First-principles data

Q: What does r²SCAN with HSE06 band edges give for Tb on Ba's site in BaSi4O9 (space group P321)?
A: The number of unpaired electrons outside 4f shells in charge state +1 is 0.00 and the number of unpaired electrons outside 4f shells in charge state 0 is 1.

Task: estimate the r2SCAN meta-GGA result for wurtzite ZnO (-3% biaxial strain in the (10-10) plane).
Answer: computed energy gap 1.23 eV
When unstrained ZnO (wurtzite, P63mc) is measured, the band gap is 3.37 eV (bulk).

Task: estimate the r2SCAN meta-GGA result for Al14GaGe (space group Amm2, No. 38).
Answer: G 27.7 GPa, E 75.0 GPa, Poisson coefficient 0.36, theoretical density 3.34 g/cm^3, modulus of hydrostatic compression 86.5 GPa and universal anisotropy factor AU 0.23

Task: estimate the r²SCAN+rVV10 result for Sn6TeSe3S2 (space group C2/m, No. 12).
Answer: unscreened plasma frequency 1.12 eV, Fermi velocity vF (rms) 5.25 ×10⁵ m/s, electrical resistivity times electron MFP 215 ×10⁻¹⁶ Ω m², plasma frequency along the direction where it is lowest 0.93 eV, largest principal plasma frequency 1.23 eV and electrical resistivity times electron mean free path (ρ·λ) for transport along the best axis 174 ×10⁻¹⁶ Ω m²

Q: What does r2SCAN meta-GGA give for MgCa2NAs (space group P4/mmm, No. 123)?
A: The E_f is -1.16 eV per atom.

Q: What does r2SCAN meta-GGA give for Ta3BiS6 (space group P6_3/mcm, No. 193) (temperature: 300)?
A: The lattice thermal conductivity along the c axis at 300 K (BTE, r2SCAN) is 2.99 W/(m·K).

Task: estimate the MACE-MPA-0 (machine-learned potential) result for Co2Rh (space group Fd-3m, No. 227).
Answer: softest optical mode frequency at q = 0 (negative if unstable) 66.06 cm⁻¹

Q: What does r2SCAN meta-GGA give for ZnSrGe2O6 (space group C2/c, No. 15)?
A: The splitting of the top two valence bands is 0.00 eV.